Calculated properties

We ran r2SCAN shifted to the HSE06 gap on CuCaP$_{2}$O$_{7}$ in P2$_{1}$/c, No. 14 and found that its long-wavelength limit of the optical refractive index n$_{∞}$ is 1.65, its high-frequency dielectric constant is 2.73, its n(589 nm) is 1.67, its birefringence in the long-wavelength limit is 0.044, its birefringence value (Δn) at λ = 589 nm is 0.051 and its constringence is 58. When Ga$_{5}$AgMg$_{4}$ in P4/mmm, No. 123 is calculated with r2SCAN, the silver 4d density of states at the Fermi energy per eV per silver atom is 0.062, the gallium 4s density of states at the Fermi energy per eV per gallium atom is 0.082 and the gallium 4p density of states at the Fermi energy per eV per gallium atom is 0.40. In experiments on Al5Gd3O12 (Ia-3d), the density is 5.95 g/cm³ (garnet). We ran r2SCAN on gadolinium aluminum garnet (Al$_{5}$Gd$_{3}$O$_{12}$) and found that its distance to the convex hull is 0.0 meV per atom, its atomization energy per atom is 6.72 eV/atom and its mass per unit volume is 5.98 g cm⁻³. We ran r2SCAN+rVV10 on CaSb$_{2}$O$_{4}$ in C2/m, No. 12 and found that its heat of formation is -2.06 eV/atom. We ran r2SCAN+U+rVV10 on KHgMnBr5 in C2/c and found that its heat of formation is -1.12 eV/atom. When amorphous Hf0.8Sm0.2O1.9 on GaN is calculated with dielectric-dependent PBE0 (remark: a learned potential made the glass; 4f levels left out), the calculated energy gap of the insulator is 6.19 eV. When unstrained AgKC2N2 (P-31c) is measured, the refractive index is 1.625 (single crystal, at 589 nm, along c, 298 K). We ran HSE06+BSE on AgKC$_{2}$N$_{2}$ in R$\bar{3}$m, No. 166 (-3% [1$\bar{1}$00] uniaxial strain, lateral dimensions fixed) and found that its exciton binding energy (lowest direct state) is 1.563 eV, its photon energy of the first optically allowed exciton resonance is 3.090 eV and its refractive index n at 589 nm with electron-hole interaction is 1.833. When IrSc$_{4}$Sb in P2$_{1}$/m, No. 11 is calculated with r2SCAN, the intraband plasma frequency is 2.01 eV, the √⟨v_F²⟩ is 2.06 ×10⁵ m/s, the product of resistivity and mean free path is 26.8 ×10⁻¹⁶ Ω m², the lowest Drude plasma frequency is 1.55 eV, the largest principal value of ω$_{p}$ is 2.37 eV and the ρλ along the most favorable axis is 18.9 ×10⁻¹⁶ Ω m². When MnMg$_{2}$N$_{2}$ in C2/m, No. 12 is calculated with r2SCAN, the per-axis rms displacement of Mg atoms from equilibrium at 298 K is 0.075 Å, the per-axis rms displacement of Mn atoms from equilibrium at 298 K is 0.074 Å and the per-axis rms displacement of N atoms from equilibrium at 298 K is 0.072 Å. When Sn$_{2}$Pt$_{3}$Pd$_{2}$ in C2/m, No. 12 is calculated with r2SCAN, the DOS at E$_{F}$ is 0.41 per eV per atom. When Fe$_{3}$NbV$_{2}$P$_{6}$O$_{24}$ in R3, No. 146 is calculated with r2SCAN+U shifted to the HSE06 gap, the n$_{o}$(589 nm) is 1.87 and the refractive index for 589 nm light polarised parallel to the c-axis is 1.49. When an AuCoO$_{2}$(20$\bar{2}$1) slab in P6$_{3}$/mmc, No. 194 (spin polarisation off) is calculated with r2SCAN+U (remark: may be polar), the surface energy per unit area is 1.51 J m-2. When ScCsTe$_{2}$ in P6$_{3}$/mmc, No. 194 is calculated with HSEsol, the lowest optical phonon frequency at Γ (imaginary shown as negative) is 32.35 cm-1. We ran r2SCAN+rVV10 on Fm-3m YSb(100) on F-43m InP(110) and found that its shortest distance across the interface is 2.55 Å and its interfacial dipole energy is -0.57 eV. We ran HSE06 on BiCuSn3Se5 in P3m1 and found that its cell volume per atom is 26.4 A^3/atom. We ran r2SCAN+U on TiMnTeO$_{6}$ in P$\bar{3}$1c, No. 163 and found that its per-axis rms displacement of Mn atoms from equilibrium at 298 K is 0.086 Å, its per-axis rms displacement of Ti atoms from equilibrium at 298 K is 0.076 Å, its per-axis rms displacement of Te atoms from equilibrium at 298 K is 0.062 Å and its per-axis rms displacement of O atoms from equilibrium at 298 K is 0.079 Å. When amorphous Si$_{0.8}$Sr$_{0.14}$Ti$_{0.06}$O$_{x}$ is calculated with HSE06 (remark: a learned potential made the glass), the calculated band gap E$_{g}$ including band-tail states is 4.836 eV. We ran r2SCAN+rVV10 on palmierite-type Ba$_{3}$P$_{2}$O$_{8}$(0001)/tetragonal SnO$_{2}$(101) and found that its ideal work of separation is 0.48 J m-2, its shortest distance across the interface is 2.91 Å and its interfacial dipole energy is -1.24 eV. We ran r2SCAN on Sr2ZnO2BrCl in I4mm and found that its electron effective mass is 0.40 m0. When PbSnAuSr in C2/m, No. 12 (superlattice with a 2 + 2 repeat) is calculated with PBEsol, the cell volume per atom is 28.4 A^3/atom. Experiment gives unstrained TiO2 (phase not stated) a refractive index of 2.9 (at 488 nm, 298 K). Experiment gives unstrained TiO2 (rutile, P42/mnm) an electronic permittivity of 7.37 (weighted mean over directions). We ran r2SCAN+D3(BJ)-ATM on columbite TiO$_{2}$ (under uniaxial strain of +2.4% in the [010] direction) and found that its lowest optical phonon frequency at Γ (imaginary shown as negative) is 148.1 cm-1, its mean clamped-ion dielectric constant is 6.622 and its n$_{avg}$ (long-wavelength limit, mean over directions) is 2.573. When Zn$_{4}$BiKO$_{7}$ in P6$_{3}$mc, No. 186 is calculated with r2SCAN, the n(K 3p) per atom summed over filled states is 6.0, the occupied K 3p band centre relative to the VBM is -12.00 eV, the n(Bi 6s) per atom summed over filled states is 1.0, the occupied Bi 6s band centre relative to the VBM is -9.14 eV, the n(Bi 6p) per atom summed over filled states is 1.1 and the occupied Bi 6p band centre relative to the VBM is -4.32 eV. We ran dielectric-dependent PBE0 on the a-Al$_{0.8}$Mg$_{0.2}$O$_{1.4}$/GaN interface (remark: a learned potential made the glass) and found that its calculated energy gap of the insulator is 6.982 eV. When Ba$_{7}$H$_{12}$Br$_{2}$ in P$\bar{6}$, No. 174 is calculated with r2SCAN, the mean Ba Bader volume is 27.4 Å³, the mean H Bader volume is 13.6 Å³ and the mean Br Bader volume is 36.5 Å³.